At the HSE level, LiClO4 (F-43m, No. 216) shows a unit cell volume (Z = 4) of 467.8 Å³.

At the BEEF-vdW level, Pt3Te5Se (R3, No. 146) shows a unit cell volume (hexagonal axes) of 707.4 Å³ and a number of atoms in the cell of 27.

According to GFN1-xTB (tight binding), ordered GaP0.25As0.5Sb0.25 (Pmm2, No. 25) has a unit cell volume (8 atoms) of 197.9 Å³.

According to r²SCAN+rVV10, Li5Ba3Ga (P-62m, No. 189) has a volume of the unit cell of 309.4 Å³, a number of formula units Z of 1 and a volume per atom of 34.38 Å³.

At the r²SCAN+U level, Sr2WO5 (Pna21, No. 33) shows a volume of the unit cell (Z = 4) of 440.6 Å³ and a volume per atom of 13.77 Å³.

At the r²SCAN level, GaRhF6 (R-3, No. 148) shows a cell volume (hexagonal axes, 24 atoms) of 278.4 Å³ and a volume per atom of 11.60 Å³.

At the MS0 level, Y2CuAu (Fm-3m, No. 225) shows a unit cell volume (Z = 4) of 349.8 Å³.

At the GGA-PBE level, wurtzite AlP shows a conventional cell volume of 83.74 Å³ and a number of atoms in the cell of 4.